DFT results

Crystal & Space group & Functional & Remark & Result \\
\hline
trigonal CrTiSi$_3$C$_5$ & No. 156 & r2SCAN & another spin order may be lower & total magnetization per formula unit 2.0 Bohr magnetons \\
triclinic CoPd$_2$ZrO$_6$ & No. 2 & r2SCAN+U & - & net moment 0.00 μB/formula unit \\